Crystal	Space group	System	Theory	Mean biaxial stress (tension positive) [GPa]
CaPd4O8	R-3m	+3% biaxial strain in the (0001) plane	DFT-r2SCAN	6.774
Ba₃Be₃As₂PH₃	R3, no. 146	+2.4% (101̄0) biaxial strain	DFT-PBEsol	2.866